DFT results

SnGe2Sb (P21/m, monoclinic) | r2SCAN+rVV10 | conventional cell volume (16 atoms): 447.2 Å³
B1 lanthanum monosulfide | LAK | unit cell volume (Z = 4): 212.6 Å³
Pt2AuAl (I4/mcm) | r2SCAN | unit cell volume (Z = 4): 245.9 Å³
CaF2-type nickel disilicide | LDA | cell volume V: 154.2 Å³ | number of atoms in the cell: 12